Computed values

| Crystal | Symmetry | Case | Theory | Result |
|---|---|---|---|---|
| GaTe | R-3m, #166 | temp. 600 K | r2SCAN+rVV10 | κ_L along a 6.1 W/(m K); κ_L,b 6.1 W/(m K); c-axis lattice thermal conductivity 0.75 W/(m K) |
| Ta2InC | P63/mmc | - | r2SCAN | wavelength of the dip in R(λ) 600 nm; reflectance at the dip 44 % |
| KY2CuSe4 | Cmcm, #63 | - | r2SCAN+rVV10 | bulk modulus B 51 GPa |
| Pd6AlGe | P4/mmm, #123 | - | r2SCAN | Ge 4p orbital occupancy per atom 2.5; centroid of the occupied Ge 4p PDOS (E_F = 0) -4.33 eV |